* CuAl<sub>2</sub>PN<sub>4</sub> (space group I-4, #82): r²SCAN+rVV10 formation energy -0.99 eV per atom
* K<sub>3</sub>InP<sub>2</sub> (space group Ibam, #72): r²SCAN+rVV10 mean electron effective mass 0.21 electron masses
* Fe2SiO4 (space group R-3): r²SCAN+U Curie Weiss temperature -4.1 K [experimental value: Fe2SiO4 (fayalite, Pnma): Curie-Weiss temperature -37 K]
* ordered Mg<sub>0.125</sub>Cd<sub>0.875</sub>Te<sub>2</sub> (space group P-4, #81): phonons at Γ and the response to a field (r²SCAN+rVV10) static permittivity, as AMSET was given it 12.5, polar phonon's effective energy 16 meV
* La<sub>3</sub>Ag<sub>4</sub>Au<sub>2</sub> (space group C2/m, #12): r²SCAN states at Fermi level with spin-orbit coupling 0.77 per eV per atom
* Ni<sub>2</sub>ScAsO<sub>6</sub> (space group R3, #146): r²SCAN+U field gradient Vzz (Sc) 0.70 ×10²¹ V/m², field gradient's asymmetry (Sc) 0.00, quadrupole coupling size (Sc) 3.73 MHz, highest NQR line (Sc) 0.799 MHz, field gradient Vzz (As) 0.90 ×10²¹ V/m², field gradient's asymmetry (As) 0.00
* ordered Mg<sub>0.25</sub>Zn<sub>0.75</sub>Co (space group P4/mmm, #123): MACE-MPA-0 (machine-learned potential) (remark: doubtful: it relaxed to a cell whose proportions differ from the given one's by over 8%) shear modulus (Hill average) 40.72 GPa, Young's modulus (Hill average) 109.9 GPa, elastic constant C11 157.2 GPa, elastic constant C12 115.5 GPa, elastic constant C13 113.5 GPa, elastic constant C33 121.8 GPa
* K<sub>3</sub>Na<sub>2</sub>LiP<sub>18</sub> (space group P1, #1): r²SCAN formation energy -0.39 eV per atom